Simulation summary

| Compound | Space group | Functional | Remark | Bulk over shear modulus | Longitudinal sound speed [km/s] | Transverse sound speed [km/s] | Mean sound speed [km/s] | Debye temperature [K] | Minimum lattice thermal conductivity [W/(m K)] |
|---|---|---|---|---|---|---|---|---|---|
| MnFe2Ge2 | Pmma | r2SCAN meta-GGA | metallic, and in good metals electrons carry most of the heat | 1.57 | 5.28 | 3.10 | 3.43 | 423 | 1.1 |
| ErNiC2 | Amm2, No. 38 | r2SCAN meta-GGA | metallic, and in good metals electrons carry most of the heat | 1.61 | 6.02 | 3.51 | 3.89 | 510 | 1.4 |
| TaMnRuSn | F-43m, No. 216 | r2SCAN meta-GGA | - | 1.88 | 5.69 | 3.17 | 3.53 | 425 | 1.1 |
| CrVMo2O6 | R3 | r2SCAN+U | - | 2.50 | 7.36 | 3.76 | 4.21 | 564 | 1.7 |
| Cs2Cu2ZrTe4 | C222, No. 21 | r2SCAN+rVV10 | - | 1.58 | 2.99 | 1.75 | 1.94 | 180 | 0.35 |
| Sc6As2Te3S | C2/m, No. 12 | r2SCAN meta-GGA | metallic, and in good metals electrons carry most of the heat | 1.54 | 5.37 | 3.17 | 3.51 | 371 | 0.82 |
| Ba2InTiSe5 | Cmc2_1, No. 36 | r2SCAN+rVV10 | - | 1.75 | 3.72 | 2.12 | 2.36 | 231 | 0.48 |
| Na2Mn2O3 | P43212 | r2SCAN+U | - | 2.78 | 5.48 | 2.70 | 3.03 | 380 | 1.1 |
| SrCuIn4 | Cmcm, No. 63 | r2SCAN meta-GGA | metallic, and in good metals electrons carry most of the heat | 1.88 | 3.52 | 1.96 | 2.19 | 225 | 0.49 |
| Sr2ZnZrSe5 | Cmc2_1, No. 36 | r2SCAN+rVV10 | - | 1.75 | 4.02 | 2.29 | 2.54 | 257 | 0.55 |
| C10H14Cd2Cl4CuN4O8 | P-1 | r2SCAN+rVV10 | - | 2.66 | 3.65 | 1.83 | 2.05 | 267 | 0.78 |
| Sr4Rh2Zn3 | C2/m, No. 12 | r2SCAN meta-GGA | metallic, and in good metals electrons carry most of the heat | 1.96 | 3.32 | 1.83 | 2.04 | 203 | 0.43 |
| Y3Mg3IrPdCu | P-6, No. 174 | r2SCAN meta-GGA | metallic, and in good metals electrons carry most of the heat | 3.07 | 4.22 | 2.01 | 2.26 | 244 | 0.60 |
| Ni2RhS4 | P-1, No. 2 | r2SCAN meta-GGA | metallic, and in good metals electrons carry most of the heat | 1.90 | 5.71 | 3.17 | 3.53 | 424 | 1.1 |
| Ba2Pd7Al12 | P-6 | r2SCAN meta-GGA | metallic, and in good metals electrons carry most of the heat | 2.94 | 4.92 | 2.38 | 2.68 | 305 | 0.79 |
| Th2S5 | Pbcn, No. 60 | r2SCAN meta-GGA | - | 2.08 | 4.91 | 2.66 | 2.96 | 318 | 0.74 |